- Ba6PdAgAu2 (R3): r2SCAN density of states at the Fermi energy 0.65 per eV per atom
- Ta10Al6B (P-31m, no. 162): r2SCAN density of states at the Fermi energy 0.59 per eV per atom
- Sc2MoRu3 (Cmmm, no. 65): r2SCAN density of states at the Fermi energy 0.37 per eV per atom
- La2ScRh3As4 (P-4m2, no. 115): r2SCAN density of states at the Fermi energy 0.42 per eV per atom
- Ba6TeSe3Cl2 (C2/m, no. 12): r2SCAN+rVV10 density of states at the Fermi energy 0.33 per eV per atom
- Sr2NiAuP2 (P-6m2, no. 187): r2SCAN density of states at the Fermi energy 0.28 per eV per atom
- Mg3Ga4Al2 (C2/m): r2SCAN density of states at the Fermi energy 0.27 per eV per atom
- Ca2PdPt2 (Immm): r2SCAN density of states at the Fermi energy 0.36 per eV per atom
- LaNiAsO (P4/nmm, no. 129): r2SCAN density of states at the Fermi energy 0.38 per eV per atom
- Zr2BCl2 (R-3m, no. 166): r2SCAN+rVV10 density of states at the Fermi energy 0.23 per eV per atom
- Rb6ScS4 (P6_3mc, no. 186): r2SCAN+rVV10 density of states at the Fermi energy 0.12 per eV per atom
- Sn3Se4 (C2/m, no. 12): r2SCAN+rVV10 density of states at the Fermi energy 0.37 per eV per atom
- HfPdPt (P-3m1, no. 164): r2SCAN density of states at the Fermi energy 0.51 per eV per atom
- Zr5Co19P12 (P-62m, no. 189): r2SCAN density of states at the Fermi energy 0.42 per eV per atom
- La12InSn3 (P4/mmm, no. 123): r2SCAN density of states at the Fermi energy 1.16 per eV per atom
- CaLa5Te6 (C2/m, no. 12): r2SCAN+rVV10 density of states at the Fermi energy 0.54 per eV per atom
- La6CoNi2 (P2_1/c, no. 14): r2SCAN density of states at the Fermi energy 0.98 per eV per atom
- Zr6Co2N (P21/c): r2SCAN density of states at the Fermi energy 0.75 per eV per atom
- Ni5Ga6 (Immm, no. 71): r2SCAN density of states at the Fermi energy 0.40 per eV per atom
- Ca2RhIrGe2 (Ibam, no. 72): r2SCAN density of states at the Fermi energy 0.47 per eV per atom
- Hf2Zn2In (Cmmm, no. 65): r2SCAN density of states at the Fermi energy 0.38 per eV per atom
- CaAu2Bi (Fm-3m, no. 225): r2SCAN density of states at the Fermi energy 0.50 per eV per atom
- Ta4CoNi (P4/mcc, no. 124): r2SCAN density of states at the Fermi energy 0.98 per eV per atom
- Y2Pt4Ge3Si (P-4m2, no. 115): r2SCAN density of states at the Fermi energy 0.46 per eV per atom
- RuIr2Te6 (C2/m, no. 12): r2SCAN density of states at the Fermi energy 0.14 per eV per atom
- SrMgAu10 (Pmmm, no. 47): r2SCAN density of states at the Fermi energy 0.27 per eV per atom
- hexagonal vanadium disilicide: r2SCAN density of states at the Fermi energy 0.52 per eV per atom
- Nb3B2 (P4/mbm, no. 127): r2SCAN density of states at the Fermi energy 0.27 per eV per atom
- Sr5CaAu6 (Immm): r2SCAN density of states at the Fermi energy 0.68 per eV per atom
- SrMg3Au3 (P6_3/m, no. 176): r2SCAN density of states at the Fermi energy 0.28 per eV per atom
- Co2FeSi (P4/mmm, no. 123): r2SCAN density of states at the Fermi energy 0.25 per eV per atom
- MgWB4 (P6/mmm, no. 191): r2SCAN density of states at the Fermi energy 0.13 per eV per atom